Computed values

SrUN₂ [R3̄m] by r2SCAN meta-GGA => volume of the unit cell (hexagonal axes, 12 atoms) 199.2 Å³
Rb₂Al₃ [I4/mmm] by DFT (PBEsol) => unit-cell volume 631.2 Å³, number of formula units Z 4, volume per atom 31.56 Å³
litharge (PbO) by rev-vdW-DF2 => unit cell volume (4 atoms) 81.94 Å³, volume per atom 20.48 Å³
Bi3As5Te6 [Pm] by SCAN+rVV10 => conventional cell volume (14 atoms) 398.0 Å³, volume per atom 28.43 Å³
VBr₃ [C2/m] by rVV10 => unit-cell volume 433.8 Å³, number of formula units Z 4
Pb₃MoO₆ [C2/m] by HSE06 hybrid DFT => unit-cell volume 310.2 Å³, number of atoms in the cell 20
ordered Sn₀.₃Si₀.₂Ge₀.₅ [R3m] by MACE-MPA-0 (machine-learned potential) => cell volume (hexagonal axes) 777.1 Å³, number of atoms in the cell 30
ZrTa₂Ge₃ [Pbcm] by r2SCAN meta-GGA => conventional cell volume (Z = 12) 1248 Å³
Mg₂HgTe₃ [I4̄m2] by r2SCAN meta-GGA => cell volume V (Z = 2) 412.4 Å³
gray Se by rev-vdW-DF2 => volume of the unit cell 76.79 Å³, number of atoms in the cell 3
PdZr₂ [I4/mcm] by PET-MAD-S 1.6 (machine-learned potential) => cell volume (12 atoms) 243.3 Å³
Ti₄PtZn [Cmmm] by PET-OMAD-S (machine-learned potential) => unit cell volume (12 atoms) 187.2 Å³